{"compound": "Li2CdPb", "space_group": "Fm-3m, cubic", "method": "DFT (r2SCAN)", "Cd 4d projected DOS at the Fermi level (states/eV per Cd atom)": 0.010, "Pb 6s projected DOS at the Fermi level (states/eV per Pb atom)": 0.026, "Pb 6p projected DOS at the Fermi level (states/eV per Pb atom)": 0.81}
{"compound": "Pd2ZrAl", "space_group": "R-3m, rhombohedral", "method": "DFT (r2SCAN)", "Pd 4d projected DOS at the Fermi level (states/eV per Pd atom)": 0.28, "Zr 4d projected DOS at the Fermi level (states/eV per Zr atom)": 0.88, "Al 3p projected DOS at the Fermi level (states/eV per Al atom)": 0.41}